With r²SCAN+rVV10, we obtain for CBrF<sub>3</sub> (P2<sub>1</sub>/c) a hole polaron level above the VBM of 1.69 eV, a self-trapping energy E<sub>ST</sub> of a hole of 0.63 eV and a hole polaron migration barrier of 0.363 eV.